- Li15Y3Cu2 (P4/mmm): r2SCAN volume 21 Å^3/atom
- HfSnS3 (Pnma), gap: G0W0, wavelength: 589, thickness: 500: r2SCAN with independent particles and G0W0's gap, at 589 nm refractive index n at 589 nm (below the direct band gap) 2.91, double refraction at 589 nm (if that is longer than the direct-gap wavelength) 0.142